Formula; Space group; Functional; Barrier height for polarisation switching, upper bound [meV/atom]; Upper bound on the polar well depth [meV/atom]; Ideal polarisation reversal field (upper limit) [MV/cm]; Nonpolar reference energy per atom above the polar state [meV/atom]
MgO4Te; Pnc2; r2SCAN; 158; 158; 59.5; 158
CsNO3; P31; r2SCAN; 534; 154; 1107; 534
BaSrSi4O4N4; P1; r2SCAN; 383; 82.1; 207; 82.1